orthorhombic Al3Ni2Y5 (#63) by r2SCAN meta-GGA → principal EFG component Vzz at the Ni site 6.08 ×10²¹ V/m², (Vxx − Vyy)/Vzz at the Ni site 0.16, Ni quadrupolar coupling constant CQ (absolute value) 23.8 MHz, frequency of the uppermost Ni NQR line 12.0 MHz
rock-salt AsY, electrons in the conduction band by r²SCAN + SOC (remark: The undoped crystal's own electrons and holes change the coefficient by 10 μV/K or more up to 10²⁰ per cm³ at 300 K, up to 10²⁰ at 600 K and up to 10²¹ at 900 K, and the second set's often at heavier doping and lower temperature too. Those values hang on the overlap, and on giving electrons and holes the same relaxation time. r2SCAN can close a real gap. HSE06 gives these bands no gap) → largest ratio of power factor to scattering time at 300 K 2.4 ×10¹⁰ W/(m K² s), largest ratio of power factor to scattering time at 600 K 9.5 ×10¹⁰ W/(m K² s), largest ratio of power factor to scattering time at 900 K 20 ×10¹⁰ W/(m K² s)
tetragonal CaO4W (#88), at 3 GPa by HSE06 hybrid DFT → frequency of the lowest Γ-point optical mode (negative values denote imaginary frequencies) 83.25 1/cm
tetragonal AgCoF6Sr (#102) by r²SCAN+U → volume per atom 15.5 Å^3/atom
cubic CuGaLaSc (#216) by DFT (PBEsol) → density of states within about 0.2 eV of the Fermi energy 1.029 states/eV per atom, mean Fermi speed 2.044 10⁵ m/s, Hill shear modulus 18.70 GPa, aggregate Young's modulus Y (VRH) 51.55 GPa, single-crystal elastic constant C11 94.97 GPa, single-crystal elastic constant C12 58.66 GPa
hexagonal CsDyS2 (#194), electrons in the conduction band by HSE06 hybrid DFT → Seebeck coefficient S at T = 600 K and doping concentration 1e+18 cm⁻³ -602 μV K⁻¹, Seebeck coefficient S at T = 600 K and doping concentration 1e+19 cm⁻³ -404 μV K⁻¹, Seebeck coefficient S at T = 600 K and doping concentration 1e+20 cm⁻³ -213 μV K⁻¹, Seebeck coefficient S at T = 600 K and doping concentration 1e+21 cm⁻³ -64 μV K⁻¹
tetragonal RuSnY (#129) by r2SCAN meta-GGA → average Bader volume per Y atom 17.1 Å^3, average Bader volume per Ru atom 21.0 Å^3, average Bader volume per Sn atom 30.1 Å^3
AgGaAl14 (Amm2) by r2SCAN meta-GGA → density of states at the Fermi energy 0.38 per eV per atom
Sc2InN3 (Cmcm), (001) surface, 9.1 Å film by HSEsol → computed minimum direct energy gap 2.606 eV
GaN/In0.125Al0.875N on GaN(0001) by HSE06 + SOC → conduction band offset Ec(In0.125Al0.875N) − Ec(GaN) 0.652 eV, computed Eg(GaN) 3.223 eV, computed Eg(In0.125Al0.875N) 4.338 eV
tetragonal AsCrMnO6 (#102), at 300 K by r²SCAN+U → lattice thermal conductivity κL 41 W/(m K), isotopically pure lattice thermal conductivity 42 W/(m K), phonon thermal conductivity for a grain size of 100 nm 20 W/(m K), lattice contribution to the thermal diffusivity 14 mm²/s, CV per unit volume 3.00 MJ/(m³ K), heat-capacity-weighted anharmonic linewidth (% of frequency) 0.65
tetragonal AuIr3Sb4Sr2 (#115) by r2SCAN meta-GGA → spectral reflectance R(λ) at 450 nm 39 %, spectral reflectance R(λ) at 550 nm 42 %, spectral reflectance R(λ) at 633 nm 52 %, spectral reflectance R(λ) at 650 nm 54 %